At the DFT-PBEsol level, Pb5Si3 [P-43m, no. 215] shows a K_0 of 41 GPa.
At the r2SCAN+rVV10 level, CuZn3InS5 [C2221] shows a K_0 of 80 GPa.